TaHfAs (space group #62)
functional: r2SCAN meta-GGA
total magnetic moment: 0.00 μB per formula unit

InRhTh (space group #189)
functional: r2SCAN meta-GGA
net moment per formula unit: 0.00 μB

K$_{6}$Rb$_{6}$Cs$_{2}$Si$_{4}$Te$_{3}$F$_{24}$ (space group #166)
functional: r2SCAN meta-GGA
total spin moment: 0.00 μB per formula unit

Ti$_{2}$Li$_{3}$KF$_{12}$ (space group #148)
functional: r2SCAN meta-GGA
net magnetic moment: 0.00 μB/formula unit

MnYB$_{4}$ (space group #55)
functional: r2SCAN meta-GGA
magnetic moment per formula unit: 0.00 μB

Hg$_{3}$K$_{2}$Ge$_{2}$S$_{8}$ (space group #5)
functional: r2SCAN+rVV10
total spin moment: 0.00 μB/formula unit

Pb$_{2}$AgNaF$_{11}$ (space group #2)
functional: r2SCAN meta-GGA
magnetic moment: 0.00 μB/formula unit

PdRuY$_{2}$ (space group #225)
functional: DFT (PBE)
total spin moment per formula unit: 0.00 μB

Fe$_{8}$LaBa (space group #123)
functional: r2SCAN meta-GGA
magnetic moment per formula unit: 0.00 μB

SiAs$_{4}$Te$_{7}$ (space group #164)
functional: r2SCAN meta-GGA
net moment: 0.00 μB/formula unit

CdPb$_{3}$S$_{4}$ (space group #12)
functional: r2SCAN+rVV10
net magnetic moment: 0.00 μB/formula unit

TiBa$_{3}$O$_{5}$ (space group #140)
functional: r2SCAN0
total magnetization per formula unit: 0.00 μ_B

MnPtC$_{3}$N$_{3}$ (space group #2)
functional: r2SCAN meta-GGA
total magnetic moment: 0.00 μB per formula unit

CuBi$_{8}$Ca$_{8}$K$_{7}$Cl$_{48}$ (space group #1)
functional: HSEsol
magnetic moment: 0.00 μB/formula unit

MnSnO$_{4}$H$_{2}$ (space group #43)
functional: r2SCAN+rVV10
total spin moment: 0.00 μB/formula unit

NiFeNbAs (space group #62)
functional: r2SCAN+rVV10
magnetic moment: 0.00 μB per formula unit

NbCaSr$_{2}$O$_{6}$ (space group #12)
functional: r2SCAN meta-GGA
magnetic moment per formula unit: 1.0 μB

CuFe$_{4}$Cr (space group #216)
functional: HSEsol
remark: another spin order may be lower
net moment per formula unit: 15.97 μB

GaNi$_{2}$Co (space group #123)
functional: AM05
total spin moment: 1.74 μB/formula unit

Cu$_{4}$KSe$_{4}$ (space group #164)
functional: r2SCAN meta-GGA
total magnetic moment: 0.00 μB per formula unit

IrYb (space group #221)
functional: r2SCAN meta-GGA
remark: the magnetic order is undecided
magnetic moment: 0.7 μB per formula unit

NiBa$_{2}$Sb$_{2}$ (space group #72)
functional: r2SCAN+rVV10
total spin moment: 0.00 μB/formula unit

Sn$_{2}$InAgBa (space group #107)
functional: r2SCAN meta-GGA
magnetic moment: 0.00 μB per formula unit

AuPtDy (space group #189)
functional: r2SCAN meta-GGA
remark: 4f moments left out
magnetic moment: 0.00 μB per formula unit